Calculated properties

Pd3Au3In2 (R-3m)
functional: MACE-MPA-0 (machine-learned potential)
cell volume V (hexagonal axes, Z = 3): 429.2 Å³

SOF2 (P212121)
functional: r2SCAN+D4
volume of the unit cell: 246.1 Å³
number of atoms in the cell: 16
volume per atom: 15.38 Å³

monoclinic C12H8CdN4O2 (P21/c, monoclinic)
functional: r2SCAN+rVV10
unit cell volume (Z = 2): 581.0 Å³
volume per atom: 10.76 Å³

rhombohedral Sc2Co3Al (R32, rhombohedral)
functional: r2SCAN
volume of the unit cell (hexagonal axes): 1577 Å³
number of formula units Z: 18

tetragonal MgHfZrPd (P4mm, tetragonal)
functional: r2SCAN
unit cell volume (4 atoms): 79.66 Å³
volume per atom: 19.91 Å³

orthorhombic In2SeS (P212121, orthorhombic)
functional: r2SCAN+rVV10
unit-cell volume: 405.6 Å³
number of formula units Z: 4
volume per atom: 25.35 Å³

L12 FePt3 (Pm-3m, cubic)
functional: r2SCAN
remark: not the ground state
unit-cell volume (Z = 1): 58.89 Å³

tetragonal La3Ga2 (I4/mmm, tetragonal)
functional: AM05
conventional cell volume (10 atoms): 269.4 Å³

orthorhombic FeNi3B2 (Fmm2, orthorhombic)
functional: PBEsol
unit cell volume: 206.1 Å³
number of formula units Z: 4

trigonal GaTeBr (P3m1, trigonal)
functional: r2SCAN+D4
volume of the unit cell: 97.56 Å³
number of formula units Z: 1
volume per atom: 32.52 Å³

monoclinic CsRbK2Br4 (P2/m, monoclinic)
functional: r2SCAN
unit cell volume: 324.2 Å³
number of formula units Z: 1

I-copper tungsten sulfide
functional: r2SCAN+D4
unit cell volume: 297.1 Å³
number of atoms in the cell: 14